{"formula": "Ba₂MoO₅", "sg": "Pna2₁", "case": "600 K", "xc": "r²SCAN", "lattice heat conductivity [W/m-K]": 0.99, "lattice thermal conductivity without isotope scattering [W/m-K]": 0.99, "κ_lat (grain size 100 nm) [W/m-K]": 0.94, "lattice thermal diffusivity [mm²/s]": 0.39, "volumetric heat capacity at constant volume [MJ/(m³ K)]": 2.51, "specific-heat-weighted anharmonic phonon linewidth in percent of frequency": 7.8}
{"formula": "Ba₃ZnSb₂O₉", "sg": "P3̄m1", "case": "300 K", "xc": "r²SCAN", "κ_ph ∥ a [W/m-K]": 4.1, "lattice thermal conductivity κ_l in the b direction [W/m-K]": 4.1, "κ_lat (c axis) [W/m-K]": 3.5}